DFT results

Cu3MnS5Zn in R3m by DFT-r2SCAN → mean atomic volume 18.4 Å3/atom